Computed values

With r2SCAN meta-GGA, we obtain for Mg$_3$Pd$_2$Zn$_9$ [Immm, No. 71] a cell volume of 452.2 Å³, a number of formula units Z of 2 and a volume per atom of 16.15 Å³.
Calculations on Pb$_2$HfZrS$_6$ [Pmc2$_1$, No. 26] with PET-OMAD-S+D3(BJ) (machine-learned potential) yield a cell volume (20 atoms) of 427.0 Å³.
Calculations on Hf$_2$Ir$_2$Co$_2$InGa [P$\bar{4}$m2, No. 115] with PET-OMat-S (machine-learned potential) yield a cell volume of 128.2 Å³ and a number of atoms in the cell of 8.
Calculations on Fe2Ni [I4/mmm] with MACE-MPA-0 (machine-learned potential) yield a cell volume of 69.57 Å³ and a number of formula units Z of 2.